{"compound": "pilsenite (Bi4Te3)", "method": "r2SCAN with spin–orbit coupling", "remark": "The undoped crystal's own electrons and holes change the coefficient by 10 μV/K or more up to 10¹⁹ per cm³ at 300 K, up to 10²⁰ at 600 K and up to 10²⁰ at 900 K, and the second set's often at heavier doping and lower temperature too. Those values, of which some even have their sign reversed, hang on the overlap, and on giving electrons and holes the same relaxation time. r2SCAN can close a real gap", "intrinsic a-axis thermopower at 300 K [uV/K]": -87, "intrinsic a-axis thermopower at 600 K [uV/K]": -65, "intrinsic a-axis thermopower at 900 K [uV/K]": -45, "Seebeck tensor component S_cc at 300 K without doping [uV/K]": -115, "Seebeck tensor component S_cc at 600 K without doping [uV/K]": -116, "Seebeck tensor component S_cc at 900 K without doping [uV/K]": -98}
{"compound": "YCuSnSe2S", "space_group": "Cmcm", "method": "r2SCAN with spin–orbit coupling", "S_undoped(900 K) [uV/K]": -314}
{"compound": "Bi4Te5Se", "space_group": "C2/m", "method": "HSE06 with spin–orbit coupling", "thermopower S at 300 K (undoped, direction of third-highest electrical conductivity) [uV/K]": 12, "thermopower S at 600 K (undoped, direction of third-highest electrical conductivity) [uV/K]": 49, "thermopower S at 900 K (undoped, direction of third-highest electrical conductivity) [uV/K]": 60}
{"compound": "CaZnGe", "space_group": "P6_3/mmc", "method": "r2SCAN with spin–orbit coupling", "remark": "The undoped crystal's own electrons and holes change the coefficient by 10 μV/K or more up to 10²⁰ per cm³ at 300 K, up to 10²⁰ at 600 K and up to 10²⁰ at 900 K, and the second set's often at heavier doping and lower temperature too. Those values, of which some even have their sign reversed, hang on the overlap, and on giving electrons and holes the same relaxation time. r2SCAN can close a real gap. HSE06 gives these bands no gap", "intrinsic a-axis thermopower at 300 K [uV/K]": 0, "intrinsic a-axis thermopower at 600 K [uV/K]": 4, "intrinsic a-axis thermopower at 900 K [uV/K]": 8, "Seebeck tensor component S_cc at 300 K without doping [uV/K]": -112, "Seebeck tensor component S_cc at 600 K without doping [uV/K]": -155, "Seebeck tensor component S_cc at 900 K without doping [uV/K]": -168}
{"compound": "Ag2HgSiTe4", "space_group": "I-42m", "method": "r2SCAN with spin–orbit coupling", "remark": "The undoped crystal's own electrons and holes change the coefficient by 10 μV/K or more up to 10¹⁸ per cm³ at 300 K, up to 10¹⁹ at 600 K and up to 10²⁰ at 900 K, and the second set's often at heavier doping and lower temperature too. Those values, of which some even have their sign reversed, hang on the gap, and on giving electrons and holes the same relaxation time. r2SCAN usually makes a gap too narrow. HSE06 gives these bands a gap of 0.48 eV", "intrinsic a-axis thermopower at 300 K [uV/K]": -149, "intrinsic a-axis thermopower at 600 K [uV/K]": -155, "intrinsic a-axis thermopower at 900 K [uV/K]": -147, "Seebeck tensor component S_cc at 300 K without doping [uV/K]": -118, "Seebeck tensor component S_cc at 600 K without doping [uV/K]": -68, "Seebeck tensor component S_cc at 900 K without doping [uV/K]": -31}
{"compound": "NaPd3Si2", "space_group": "Imm2", "method": "r2SCAN with spin–orbit coupling", "remark": "The undoped crystal's own electrons and holes change the coefficient by 10 μV/K or more up to 10²¹ per cm³ at 300 K, up to 10²¹ at 600 K and up to 10²¹ at 900 K, and the second set's often at heavier doping and lower temperature too. Those values, of which some even have their sign reversed, hang on the overlap, and on giving electrons and holes the same relaxation time. HSE06 gives these bands no gap", "Seebeck tensor component S_cc at 300 K without doping [uV/K]": 0, "Seebeck tensor component S_cc at 600 K without doping [uV/K]": 3, "Seebeck tensor component S_cc at 900 K without doping [uV/K]": 5}
{"compound": "Mg6Bi2PN", "space_group": "Fm-3m", "method": "HSE06 with spin–orbit coupling", "S_undoped(300 K) [uV/K]": -160, "S_undoped(600 K) [uV/K]": -100, "S_undoped(900 K) [uV/K]": -120}
{"compound": "CdAl4Sb4S", "space_group": "R3m", "method": "r2SCAN with spin–orbit coupling", "remark": "The undoped crystal's own electrons and holes change the coefficient by 10 μV/K or more up to 10¹⁸ per cm³ at 900 K, and the second set's often at heavier doping and lower temperature too. Those values hang on the gap, and on giving electrons and holes the same relaxation time. r2SCAN usually makes a gap too narrow. HSE06 gives these bands a gap of 1.14 eV", "S_undoped(600 K) [uV/K]": -196, "S_undoped(900 K) [uV/K]": -158}
{"compound": "cubic perovskite barium tin oxide", "method": "r2SCAN with spin–orbit coupling", "S_undoped(900 K) [uV/K]": -685}
{"compound": "Ag2CdSiTe3S", "space_group": "Cm", "method": "r2SCAN with spin–orbit coupling", "remark": "The undoped crystal's own electrons and holes change the coefficient by 10 μV/K or more up to 10¹⁹ per cm³ at 900 K, and the second set's often at heavier doping and lower temperature too. Those values hang on the gap, and on giving electrons and holes the same relaxation time. r2SCAN usually makes a gap too narrow. HSE06 gives these bands a gap of 1.13 eV", "S_undoped(600 K) [uV/K]": -338, "S_undoped(900 K) [uV/K]": -236}
{"compound": "Zn2OSe", "space_group": "I-42d", "method": "r2SCAN with spin–orbit coupling", "remark": "The undoped crystal's own electrons and holes change the coefficient by 10 μV/K or more up to 10¹⁸ per cm³ at 900 K, and the second set's often at heavier doping and lower temperature too. Those values hang on the gap, and on giving electrons and holes the same relaxation time. r2SCAN usually makes a gap too narrow. HSE06 gives these bands a gap of 1.80 eV", "intrinsic a-axis thermopower at 900 K [uV/K]": -556, "Seebeck tensor component S_cc at 900 K without doping [uV/K]": -468}
{"compound": "MgZnSi2P4", "space_group": "I-4", "method": "r2SCAN with spin–orbit coupling", "S_undoped(900 K) [uV/K]": -338}
{"compound": "CaSnS2", "space_group": "P2_1/m", "method": "r2SCAN with spin–orbit coupling", "remark": "The undoped crystal's own electrons and holes change the coefficient by 10 μV/K or more up to 10¹⁸ per cm³ at 900 K, and the second set's often at heavier doping and lower temperature too. Those values hang on the gap, and on giving electrons and holes the same relaxation time. r2SCAN usually makes a gap too narrow. HSE06 gives these bands a gap of 0.81 eV", "thermopower S at 300 K (undoped, direction of third-highest electrical conductivity) [uV/K]": -1019, "thermopower S at 600 K (undoped, direction of third-highest electrical conductivity) [uV/K]": -607, "thermopower S at 900 K (undoped, direction of third-highest electrical conductivity) [uV/K]": -468}
{"compound": "CaYCuSeS2", "space_group": "Cmcm", "method": "r2SCAN with spin–orbit coupling", "intrinsic a-axis thermopower at 900 K [uV/K]": -316, "undoped b-axis Seebeck coefficient at 900 K [uV/K]": -694, "Seebeck tensor component S_cc at 900 K without doping [uV/K]": 93}
{"compound": "Ba2Ca3Bi4", "space_group": "P2_1/c", "method": "r2SCAN with spin–orbit coupling", "remark": "The undoped crystal's own electrons and holes change the coefficient by 10 μV/K or more up to 10¹⁸ per cm³ at 300 K, up to 10¹⁹ at 600 K and up to 10²⁰ at 900 K, and the second set's often at heavier doping and lower temperature too. Those values hang on the gap, and on giving electrons and holes the same relaxation time. r2SCAN usually makes a gap too narrow. HSE06 gives these bands a gap of 0.31 eV", "intrinsic Seebeck coefficient along the direction of highest electrical conductivity at 300 K [uV/K]": 147, "intrinsic Seebeck coefficient along the direction of highest electrical conductivity at 600 K [uV/K]": 275, "intrinsic Seebeck coefficient along the direction of highest electrical conductivity at 900 K [uV/K]": 205, "thermopower S at 300 K (undoped, direction of second-highest electrical conductivity) [uV/K]": 408, "thermopower S at 600 K (undoped, direction of second-highest electrical conductivity) [uV/K]": 144, "thermopower S at 900 K (undoped, direction of second-highest electrical conductivity) [uV/K]": 107}
{"compound": "ThAs2", "space_group": "Pnma", "method": "HSE06 with spin–orbit coupling", "intrinsic a-axis thermopower at 300 K [uV/K]": 11, "intrinsic a-axis thermopower at 600 K [uV/K]": 8, "intrinsic a-axis thermopower at 900 K [uV/K]": -3, "undoped b-axis Seebeck coefficient at 300 K [uV/K]": 39, "undoped b-axis Seebeck coefficient at 600 K [uV/K]": 66, "undoped b-axis Seebeck coefficient at 900 K [uV/K]": 68}
{"compound": "TaPtS5", "space_group": "Cmcm", "method": "HSE06 with spin–orbit coupling", "intrinsic a-axis thermopower at 300 K [uV/K]": -2, "intrinsic a-axis thermopower at 900 K [uV/K]": -4}
{"compound": "DyAsS", "space_group": "Pnma", "method": "HSE06", "S_undoped(300 K) [uV/K]": -76, "S_undoped(600 K) [uV/K]": -67, "S_undoped(900 K) [uV/K]": -66}
{"compound": "Sr3Al2Ge4", "space_group": "C2/m", "method": "r2SCAN with spin–orbit coupling", "remark": "The undoped crystal's own electrons and holes change the coefficient by 10 μV/K or more up to 10¹⁹ per cm³ at 300 K, up to 10²⁰ at 600 K and up to 10²⁰ at 900 K, and the second set's often at heavier doping and lower temperature too. Those values, of which some even have their sign reversed, hang on the overlap, and on giving electrons and holes the same relaxation time. r2SCAN can close a real gap. HSE06 gives these bands no gap", "intrinsic Seebeck coefficient along the direction of highest electrical conductivity at 300 K [uV/K]": 1, "intrinsic Seebeck coefficient along the direction of highest electrical conductivity at 600 K [uV/K]": -42, "intrinsic Seebeck coefficient along the direction of highest electrical conductivity at 900 K [uV/K]": -74, "thermopower S at 300 K (undoped, direction of second-highest electrical conductivity) [uV/K]": 28, "thermopower S at 600 K (undoped, direction of second-highest electrical conductivity) [uV/K]": 64, "thermopower S at 900 K (undoped, direction of second-highest electrical conductivity) [uV/K]": 79}
{"compound": "Y3BiO6", "space_group": "Cmc2_1", "method": "r2SCAN with spin–orbit coupling", "S_undoped(900 K) [uV/K]": -556}
{"compound": "scandium(III) selenide", "space_group": "R-3", "method": "HSE06 with spin–orbit coupling", "S_undoped(900 K) [uV/K]": 386}
{"compound": "Ba2MgBi2", "space_group": "Ibam", "method": "HSE06 with spin–orbit coupling", "Seebeck tensor component S_cc at 300 K without doping [uV/K]": 46, "Seebeck tensor component S_cc at 600 K without doping [uV/K]": 79, "Seebeck tensor component S_cc at 900 K without doping [uV/K]": 108}
{"compound": "cubic antiperovskite Ca3GeO", "method": "HSE06 with spin–orbit coupling", "S_undoped(300 K) [uV/K]": -9, "S_undoped(600 K) [uV/K]": 14, "S_undoped(900 K) [uV/K]": 31}
{"compound": "Ag4Hg3Sn2Se9", "space_group": "P1", "method": "r2SCAN with spin–orbit coupling", "remark": "The undoped crystal's own electrons and holes change the coefficient by 10 μV/K or more up to 10¹⁸ per cm³ at 600 K and up to 10¹⁹ at 900 K, and the second set's often at heavier doping and lower temperature too. Those values, of which some even have their sign reversed, hang on the gap, and on giving electrons and holes the same relaxation time. r2SCAN usually makes a gap too narrow. HSE06 gives these bands a gap of 0.95 eV", "intrinsic Seebeck coefficient along the direction of highest electrical conductivity at 300 K [uV/K]": -385, "intrinsic Seebeck coefficient along the direction of highest electrical conductivity at 600 K [uV/K]": -266, "intrinsic Seebeck coefficient along the direction of highest electrical conductivity at 900 K [uV/K]": -210, "thermopower S at 300 K (undoped, direction of second-highest electrical conductivity) [uV/K]": -826, "thermopower S at 600 K (undoped, direction of second-highest electrical conductivity) [uV/K]": -426, "thermopower S at 900 K (undoped, direction of second-highest electrical conductivity) [uV/K]": -283}